First-principles data

Mn₂Pt₃Cu₃ (Pmmm) was studied in r²SCAN, where its average volume per atom equals 13.7 Å³ per atom.
Sc₃TiCu₄ (P4/mmm) was studied in PBEsol, where its average volume per atom equals 15.9 Å³ per atom.